interface of SrTiO3 with KTaO3 (substrate: SrTiO3(001)) by a dielectric-dependent hybrid + SOC (remark: this method failed a lab check: barrier for electrons) -> CBO (second layer relative to the first layer) -0.121 eV
Si0.40625Ge0.59375/Si0.0625Ge0.9375 on Ge(001) by HSE06 + SOC -> CBO (second layer relative to the first layer) 0.248 eV, VBO (first layer relative to the second layer) -0.198 eV, computed E_g(first layer) 0.710 eV, computed E_g(second layer) 0.760 eV
interface of MgSTe (Te fraction 0.125) with ZnSeTe (Te fraction 0.1875) (substrate: Zn0.875Cd0.125Se(001)) by HSE06 + SOC -> CBO (second layer relative to the first layer) -0.438 eV, VBO (first layer relative to the second layer) -0.972 eV, computed E_g(first layer) 3.43 eV, computed E_g(second layer) 2.02 eV
interface of Al0.4375Ga0.5625P0.5Sb0.5 with Al0.25Ga0.75As0.75Sb0.25 (substrate: GaAs(001)) by HSE06 + SOC -> CBO (second layer relative to the first layer) 0.021 eV, VBO (first layer relative to the second layer) -0.065 eV, computed E_g(first layer) 1.309 eV, computed E_g(second layer) 1.266 eV